Task: estimate the DFT (PBEsol) result for Ca2PbHfO6 in I4/m.
Answer: unit cell volume 266.6 Å³, number of atoms in the cell 20 and volume per atom 13.33 Å³

Task: estimate the DFT (PBEsol) result for Li7Sc8Cu8BeGa6Al in R3m.
Answer: unit cell volume (hexagonal axes) 1359 Å³ and number of formula units Z 3

Task: estimate the r2SCAN meta-GGA result for Cs2NaCoF6 in R-3m.
Answer: unit cell volume (hexagonal axes, Z = 6) 1015 Å³ and volume per atom 16.92 Å³

Q: What does DFT (PBEsol) give for Mn2 Mo1 Si1 in Fm-3m, cubic?
A: The unit cell volume is 187.0 Å³ and the number of atoms in the cell is 16.

Task: estimate the r2SCAN meta-GGA result for Al3 La12 Y1 in P4/mmm, tetragonal.
Answer: unit cell volume 517.1 Å³, number of atoms in the cell 16 and volume per atom 32.32 Å³

Task: estimate the DFT (PBEsol) result for Mg1 Ta1 Ti2 in Cmmm, orthorhombic.
Answer: unit cell volume 144.3 Å³ and number of formula units Z 2

Task: estimate the r2SCAN meta-GGA result for Ba3ZnO4 in Pnma.
Answer: unit cell volume 569.6 Å³ and number of formula units Z 4

Task: estimate the r2SCAN+U+rVV10 result for TlSrMnCl5 in C2/c.
Answer: unit cell volume (32 atoms) 999.0 Å³

Q: What does r2SCAN meta-GGA give for Mg2Hg2BeZn3S8 in Pm?
A: The unit cell volume is 337.9 Å³ and the number of atoms in the cell is 16.

Q: What does r2SCAN meta-GGA give for Al1 F6 In3 in Fm-3m, cubic?
A: The unit cell volume is 678.0 Å³ and the number of formula units Z is 4.

Task: estimate the PBE+D3(BJ) result for Mg1 S1 Se4 Zn4 in Imm2, orthorhombic.
Answer: unit cell volume 457.0 Å³ and number of atoms in the cell 20

Q: What does DFT (PBEsol) give for F1 O3 Sr2 Y1 in P4/nmm, tetragonal?
A: The unit cell volume is 234.2 Å³, the number of formula units Z is 2 and the volume per atom is 16.73 Å³.